{"formula": "PdRu", "sg": "P4/mmm", "xc": "PBEsol", "volume of the unit cell (Z = 1) [Å³]": 27.78}
{"formula": "TaAlO4", "sg": "C2/m", "xc": "r2SCAN", "volume of the unit cell (Z = 4) [Å³]": 281.9, "volume per atom [Å³]": 11.75}
{"formula": "ZrBa2Li2S5", "sg": "C2/m", "xc": "PET-OMat-S (machine-learned potential)", "volume of the unit cell (Z = 2) [Å³]": 475.3}
{"formula": "In2MgSe4", "sg": "I-4", "xc": "HSE06+D3", "volume of the unit cell [Å³]": 378.1, "number of formula units Z": 2, "volume per atom [Å³]": 27.01}
{"formula": "HgTl2SiSe4", "sg": "I-42m", "xc": "r2SCAN+rVV10", "volume of the unit cell [Å³]": 428.3, "number of formula units Z": 2, "volume per atom [Å³]": 26.77}
{"formula": "BaMgCuAs2", "sg": "I-4m2", "xc": "PBEsol", "volume of the unit cell (Z = 2) [Å³]": 220.4}
{"formula": "Pb2Ge3Si3", "sg": "Amm2", "xc": "HSE06", "volume of the unit cell [Å³]": 409.5, "number of atoms in the cell": 16}
{"formula": "InZr3", "sg": "P63/mmc", "xc": "OFR2", "volume of the unit cell [Å³]": 175.6, "number of atoms in the cell": 8}
{"formula": "PuPaRbO6", "sg": "Imma", "xc": "r2SCAN", "volume of the unit cell (36 atoms) [Å³]": 697.0}
{"formula": "In", "sg": "Im-3m", "xc": "CHGNet 0.3.0 (machine-learned potential)", "volume of the unit cell (2 atoms) [Å³]": 56.27, "volume per atom [Å³]": 28.13}
{"formula": "Ra2AuScO4", "sg": "P4/mmm", "xc": "r2SCAN", "volume of the unit cell (8 atoms) [Å³]": 147.1, "volume per atom [Å³]": 18.39}
{"formula": "GaCo3Fe2", "sg": "Cmmm", "xc": "PBEsol", "volume of the unit cell [Å³]": 135.7, "number of formula units Z": 2, "volume per atom [Å³]": 11.31}
{"formula": "LiNa3P2O7", "sg": "C2221", "xc": "r2SCAN", "volume of the unit cell [Å³]": 609.4, "number of formula units Z": 4}
{"formula": "La2ScAlO6", "sg": "R-3", "xc": "r2SCAN", "volume of the unit cell (hexagonal axes) [Å³]": 361.8, "number of atoms in the cell": 30}
{"formula": "RhCr", "sg": "R-3m", "xc": "MACE-MPA-0 (machine-learned potential)", "remark": "not the ground state", "volume of the unit cell (hexagonal axes, 6 atoms) [Å³]": 79.46, "volume per atom [Å³]": 13.24}
{"formula": "MnP-type NiSi", "sg": "Pnma", "xc": "PBE", "volume of the unit cell (Z = 4) [Å³]": 97.76}
{"formula": "GaGe2SbSe5", "sg": "P3m1", "xc": "r2SCAN+rVV10", "volume of the unit cell [Å³]": 216.0, "number of atoms in the cell": 9, "volume per atom [Å³]": 24.00}
{"formula": "GaAs", "sg": "P63/mmc", "xc": "GFN1-xTB (tight binding)", "volume of the unit cell [Å³]": 79.19, "number of atoms in the cell": 4, "volume per atom [Å³]": 19.80}
{"formula": "AuCuRbBr6", "sg": "P1", "xc": "r2SCAN+rVV10", "volume of the unit cell [Å³]": 283.0, "number of formula units Z": 1, "volume per atom [Å³]": 31.44}
{"formula": "MoTaGe2Si2", "sg": "Amm2", "xc": "HSE06", "volume of the unit cell [Å³]": 175.7, "number of formula units Z": 2, "volume per atom [Å³]": 14.64}
{"formula": "Pt3HgCd2", "sg": "P4/nmm", "xc": "r2SCAN", "volume of the unit cell [Å³]": 209.9, "number of atoms in the cell": 12}
{"formula": "BaPdSi3", "sg": "I4mm", "xc": "SevenNet-0 (machine-learned potential)", "volume of the unit cell [Å³]": 202.2, "number of atoms in the cell": 10, "volume per atom [Å³]": 20.22}
{"formula": "HfZr3N4", "sg": "Cmmm", "xc": "r2SCAN", "volume of the unit cell (16 atoms) [Å³]": 191.2, "volume per atom [Å³]": 11.95}
{"formula": "FeLiF3", "sg": "Cmc21", "xc": "r2SCAN", "volume of the unit cell (Z = 4) [Å³]": 220.8}
{"formula": "Fe3Ga", "sg": "I4/mmm", "xc": "LDA", "remark": "not the ground state", "volume of the unit cell [Å³]": 85.42, "number of atoms in the cell": 8}
{"formula": "O3-NaVS2", "sg": "R-3m", "xc": "PET-OMat-S (machine-learned potential)", "remark": "not the ground state", "volume of the unit cell (hexagonal axes) [Å³]": 219.4, "number of formula units Z": 3}
{"formula": "Li2TlInO4", "sg": "I-4m2", "xc": "r2SCAN", "volume of the unit cell [Å³]": 183.7, "number of atoms in the cell": 16}
{"formula": "Hf3YN3", "sg": "Pnnm", "xc": "r2SCAN", "volume of the unit cell (Z = 4) [Å³]": 391.4}
{"formula": "C12H11N5O2S", "sg": "Pc", "xc": "r2SCAN+rVV10", "volume of the unit cell (62 atoms) [Å³]": 611.3}
{"formula": "Mo2TiN4", "sg": "Pbcn", "xc": "r2SCAN", "volume of the unit cell [Å³]": 292.0, "number of formula units Z": 4, "volume per atom [Å³]": 10.43}
{"formula": "TiRb3Cl6", "sg": "P-1", "xc": "r2SCAN+U+rVV10", "volume of the unit cell [Å³]": 307.5, "number of formula units Z": 1}
{"formula": "MnPt3", "sg": "I4/mmm", "xc": "r2SCAN", "volume of the unit cell [Å³]": 120.2, "number of atoms in the cell": 8}